Computed values

orthorhombic RbSc2Cl7 (Cmmm), (001) biaxial strain, ε = -3% by PET-OMat-S (machine-learned potential) → strain energy 14.68 meV per atom, mean in-plane stress σ∥ (positive = tensile) -3.111 GPa